First-principles data

## Ti4TaN4 [No. 87], (110) surface, top layer Ta, then TiN and, on the other side, top layer TiN, then TiN and TiN
r²SCAN results
mean surface energy: 2.76 J/m²
mean tensile surface stress averaged over directions: 2.0 N/m

## Sn2TeI2 [No. 166]
HSE06 results
theoretical least direct gap: 1.24 eV
theoretical band gap with spin-orbit coupling: 1.05 eV
theoretical least direct gap with spin-orbit coupling: 1.05 eV

## AgHg2AlSe4 [No. 121], (001) surface, top layer a half-occupied layer of Hg, then 2 Se
r2SCAN+rVV10 results
surface energy: 0.2 J/m2

## strontium zinc oxysulfide (SrZnOS) [No. 36]
r²SCAN results
rms displacement at 298 K (O, a): 0.098 Å
rms displacement at 298 K (O, b): 0.094 Å
rms displacement at 298 K (O, c): 0.092 Å
rms displacement at 298 K (S, a): 0.087 Å
rms displacement at 298 K (S, b): 0.098 Å
rms displacement at 298 K (S, c): 0.090 Å